Calculated properties

At the r2SCAN meta-GGA level, SrAsF5 (Pbcm) shows a constant-volume specific heat (Cv, 298 K) of 0.591 kJ/(kg K).
According to r²SCAN+rVV10, BaLa2Se4 (Cmcm, No. 63) has a constant-volume specific heat (Cv, 298 K) of 0.232 kJ/(kg K).
At the r²SCAN+rVV10 level, AgGaSiSe4 (I-4, No. 82) shows a constant-volume specific heat (Cv, 298 K) of 0.309 kJ/(kg K).
According to r2SCAN meta-GGA, lithium tellurate (P4122, No. 91) has a constant-volume specific heat (Cv, 298 K) of 0.611 kJ/(kg K).
At the r²SCAN+U level, Zn3CoAl8O16 (P-4m2) shows a constant-volume specific heat (Cv, 298 K) of 0.648 kJ/(kg K).
At the r2SCAN meta-GGA level, NaScAs2O7 (C2, No. 5) shows a constant-volume specific heat (Cv, 298 K) of 0.607 kJ/(kg K).
According to r²SCAN+rVV10, boron(III) chloride (P63/m, No. 176) has a constant-volume specific heat (Cv, 298 K) of 0.675 kJ/(kg K).
At the r2SCAN meta-GGA level, Nb2RuPtSn2 (I-42d) shows a constant-volume specific heat (Cv, 298 K) of 0.196 kJ/(kg K).
According to r²SCAN+rVV10, As2SeS2 (P21/c, No. 14) has a constant-volume specific heat (Cv, 298 K) of 0.391 kJ/(kg K).
According to r²SCAN+rVV10, C6H6N2O8U (Pc, No. 7) has a constant-volume specific heat (Cv, 298 K) of 0.585 kJ/(kg K).
At the r²SCAN+rVV10 level, chalcopyrite ZnSnAs2 (I-42d) shows a constant-volume specific heat (Cv, 298 K) of 0.282 kJ/(kg K).
At the r²SCAN+U level, ferric fluoride (Fd-3m, No. 227) shows a constant-volume specific heat (Cv, 298 K) of 0.731 kJ/(kg K).
At the r2SCAN meta-GGA level, LaAgOSe (P4/nmm, No. 129) shows a constant-volume specific heat (Cv, 298 K) of 0.270 kJ/(kg K).
At the r²SCAN+rVV10 level, TlSbP2S6 (P21, No. 4) shows a constant-volume specific heat (Cv, 298 K) of 0.373 kJ/(kg K).
According to r²SCAN+U, CuNi3O4 (Cmmm, No. 65) has a constant-volume specific heat (Cv, 298 K) of 0.535 kJ/(kg K).
At the r²SCAN+rVV10 level, tritin octafluoride (P21/c, No. 14) shows a constant-volume specific heat (Cv, 298 K) of 0.470 kJ/(kg K).